LuZrPd₆ [Fm3̄m, No. 225], spin-orbit: if heavy
functional: Ziman's formula (on r²SCAN's electron-phonon coupling, with PBEsol's spin-orbit correction)
rise of the phonon-limited resistivity with temperature at 300 K in r2SCAN, with any correction for spin-orbit coupling: 0.358 % per K

Ba₂PtGe₃ [P6/mmm, No. 191], spin-orbit: if heavy
functional: Ziman's formula (on r²SCAN's electron-phonon coupling, with PBEsol's spin-orbit correction)
rise of the phonon-limited resistivity with temperature at 300 K in r2SCAN, with any correction for spin-orbit coupling: 0.350 % per K